{"compound": "trigonal CrInTeO₆", "space_group": "P3̄1c, no. 163", "method": "r2SCAN+U", "maximum local magnetic moment [μ_B]": 2.41, "Js [T]": 0.00, "magnetic energy difference ΔE = E_other − EFM (lowest-energy other order) [meV per magnetic atom]": -6}
{"compound": "PbMnZrO5", "space_group": "R32", "method": "r2SCAN+U+rVV10", "remark": "the magnetic order is undecided", "maximum local magnetic moment [μ_B]": 2.64, "Js [T]": 0.00, "magnetic energy difference ΔE = E_other − EFM (lowest-energy other order) [meV per magnetic atom]": -1}
{"compound": "1T-LiTiS2", "space_group": "P-3m1", "method": "DFT (r2SCAN)", "remark": "the magnetic order is undecided", "maximum local magnetic moment [μ_B]": 0.67, "Js [T]": 0.16, "absolute spin polarisation at the Fermi level [%]": 37, "magnetic energy difference ΔE = E_other − EFM (lowest-energy other order) [meV per magnetic atom]": 2}
{"compound": "triclinic SrLi₃N₃", "space_group": "P1, no. 1", "method": "DFT (r2SCAN)", "maximum local magnetic moment [μ_B]": 0.33}